formula; symmetry; theory; remark; result
ScInS3; #141; HSE06; -; total magnetization per formula unit 0.00 μB
MnSeTe; #156; mBEEF; -; net magnetic moment 3.05 μB per formula unit
Pa3Ni2S2; #166; r2SCAN; -; magnetic moment 0.00 μB per formula unit
La24In7BO48; #8; r²SCANh; -; magnetic moment 0.00 μB per formula unit
HfCo6Ga5; #65; r2SCAN; -; net magnetic moment 0.00 μB/formula unit
A-site-ordered perovskite LaCu3Mn4O12; -; r²SCAN+U; -; total spin moment 10.0 μB per formula unit
MoTc6C; #4; r2SCAN; -; magnetic moment per formula unit 0.00 μB
CoTa2O6; P42/mnm; PBE+U; other calculations of this phase find no net moment; net magnetic moment 3.00 μB/formula unit
Ba6Ca3Mg; #11; r2SCAN; -; net moment 0.28 μB/formula unit
AgAu4I4Br; #24; HSEsol; -; magnetic moment 0.00 μB per formula unit
RbNa2BO3; #59; r²SCAN+rVV10; -; total magnetic moment 0.00 μB per formula unit
CsMnCdBi2; #131; r2SCAN; -; total magnetic moment per formula unit 4.0 μB
V5Al2C3; R-3m; r2SCAN; -; total spin moment 0.00 μB per formula unit
LaCuP; P-6m2; LDA; -; total magnetic moment 0.00 μB per formula unit
Mn4HgSeTe4; #82; WC; not the ground state; magnetic moment per formula unit 19.99 μB
lanthanum ferrite; #221; WC; another spin order may be lower; magnetic moment 2.67 μB/formula unit
Ga7Al8SiSb16; P1; HSEsol; -; total magnetic moment 0.00 μB per formula unit
K2Au; I4/mmm; PBE; -; total spin moment per formula unit 0.00 μB
Ca3PtO4; #71; r²SCAN+rVV10; -; magnetic moment 0.00 μB/formula unit
Li2YPt2As2; #166; r2SCAN; -; total magnetic moment per formula unit 0.00 μB
Ga6Si5; #167; r2SCAN; -; total magnetic moment 0.00 μB/formula unit
Y4CP; C2/c; r²SCAN+rVV10; -; net magnetic moment 0.67 μB per formula unit
TlAgTe2; #129; r2SCAN; -; magnetic moment 0.00 μB/formula unit
LiYSi; #189; r²SCAN+rVV10; -; total spin moment 0.00 μB/formula unit
Mn2SiO4; Pnma; rVV10; in its own antiferromagnetic order; total magnetic moment 0.00 μB/formula unit
V(OH)Cl; #160; r²SCAN+U+rVV10; -; magnetic moment 0.00 μB/formula unit
calcium thiocyanate; #115; r2SCAN; -; total magnetic moment 0.00 μB/formula unit
MgV2Cl6; #12; LDA; not the ground state; total spin moment 6.00 μB per formula unit
Sr2Cu2CoO2Se2; #139; r2SCAN; other calculations of this phase find no net moment; total magnetic moment 2.34 μB per formula unit
AsOBr; #4; r²SCAN+D4; -; magnetic moment per formula unit 0.00 μB
barium carbide; #205; PBE; -; total magnetic moment 0.00 μB per formula unit
C30H26Cu3N4O10; P-1; r²SCAN+rVV10; -; net moment per formula unit 1.00 μB